Computed values

When intermetallic Zr5Fe2Pd (I4/mcm, no. 140) is calculated with r2SCAN meta-GGA, the field gradient Vzz (Fe) is 3.80 ×10²¹ V/m², the field gradient's asymmetry (Fe) is 0.67, the field gradient Vzz (Pd) is 12.2 ×10²¹ V/m², the field gradient's asymmetry (Pd) is 0.00, the quadrupole coupling size (Pd) is 195 MHz and the highest NQR line (Pd) is 58.5 MHz. When AuSc4SeS2 (P2/m) is calculated with r2SCAN meta-GGA, the resistivity times mean free path along worst axis is 23.7 ×10⁻¹⁶ Ω m². When intermetallic MgHfIrZn (F-43m, no. 216) is calculated with r2SCAN meta-GGA, the states at the Fermi level is 0.51 per eV per atom. We ran r2SCAN meta-GGA on intermetallic Sr2PtAu3In4 (P-4m2, no. 115) and found that its interband ε2 (3 eV) is 5.5 and its interband ε2 (5 eV) is 5.2. When HfSTe (F-43m) is calculated with r2SCAN meta-GGA, the formation energy is -1.4 eV/atom. When mobile electrons in ZnSbF7 (Imma, no. 74) is calculated with r2SCAN + spin-orbit coupling, the highest power factor over relaxation time (300 K) is 3.6 ×10¹⁰ W/(m K² s), the highest power factor over relaxation time (600 K) is 9.6 ×10¹⁰ W/(m K² s) and the highest power factor over relaxation time (900 K) is 17 ×10¹⁰ W/(m K² s). We ran HSE06 hybrid DFT on Ba2YMoO6 (P21/c) and found that its sizes of the largest moments within atomic spheres (Mo) is 0.51 μB. When an Al substitutional on Zr neighboring a Si substitutional on Hf in HZO (Pc, no. 7) (long-range-ordered alloy) is calculated with r2SCAN meta-GGA, the transition level above valence band (0/-1) is 0.43 eV.